PBE predicts that TbAg2In (space group Fm-3m) (remark: 4f moments left out) has a net magnetic moment of 0.00 μB/formula unit.
r2SCAN gives Sr2FeSnO6 (space group P4/mmm) (remark: other calculations of this phase find no net moment) a net magnetic moment of 3.95 μB/formula unit.
PBEsol gives FeNiMn12Pd2 (space group Amm2) (remark: doubtful: the cells may be in different spin or electronic states, so their differences needn't come from the stated change; another spin order may be lower) a net magnetic moment of 0.96 μB/formula unit.
HSEsol predicts that BaMnO3 (space group P63mc) (remark: in its own antiferromagnetic order) has a net magnetic moment of 0.00 μB/formula unit.
PBEsol+SOC predicts that PuSb (space group Fm-3m) (remark: other calculations of this phase find no net moment) has a net magnetic moment of 4.66 μB/formula unit.
r2SCAN gives Mg2Pd5Sn (space group Pbam) a net magnetic moment of 0.00 μB/formula unit.
PBE+U predicts that Cr₂BaO₄ (space group Pmn2₁, no. 31) has a net magnetic moment of 0.00 μB/formula unit.
r2SCAN+rVV10 predicts that AlGeBi (space group P2/m) has a net magnetic moment of 0.00 μB/formula unit.